First-principles data

Task: estimate the DFT-PBE result for Ba4Au3Tl in Im-3m.
Answer: volume of the unit cell 547.0 Å³ and number of formula units Z 2

Q: What does DFT-PBEsol give for ordered PuAs0.75P0.25 in Pm-3m?
A: The volume of the unit cell is 187.0 Å³, the number of atoms in the cell is 8 and the volume per atom is 23.37 Å³.